Computed values

| compound | symmetry | method | absorption cross section per unit volume of a small sphere in water from 400 to 700 nm [μm²/μm³] | absorption cross section per unit volume of a small sphere in water from 700 to 1350 nm [μm²/μm³] |
|---|---|---|---|---|
| Sc4GaSnN2 | P-6m2 | r2SCAN | 20 | 5.0 |
| GeHf3N2 | P6_3/mmc, #194 | r2SCAN | 15 | 3.7 |